Computed values

When NaCrSe2 in P-3m1 is calculated with LDA, the single-crystal elastic constant C33 is 90.84 GPa, the single-crystal elastic constant C44 is 29.59 GPa, the largest local spin magnetic moment μ_spin is 2.726 μ_B, the MAE (positive for easy axis) is 0.006 meV per atom, the magnetocrystalline anisotropy energy density (positive for an easy axis) is 0.052 MJ/m³ and the orbital moment m_orb of the most strongly magnetic element is 0.004 μ_B. In experiments on NaCrSe2 (R-3m), the ordered moment is 2.36 μB (for Cr, powder neutron diffraction).